Simulation summary

r2SCAN+U gives Ge2V2O7 (space group C2/c) (at 300 K) a median mean free path of heat-carrying phonons of 60 nm, a median speed of heat-carrying phonons of 2.9 km/s and a median heat-carrier lifetime of 18 ps. DFT (PBEsol) gives cubic spinel CdIn<sub>2</sub>O<sub>4</sub> (-1% equibiaxial strain in (110)) (remark: doubtful) a mean clamped-ion dielectric constant of 5.022 and a long-wavelength refractive index n<sub>∞</sub> averaged over polarisation directions of 2.241.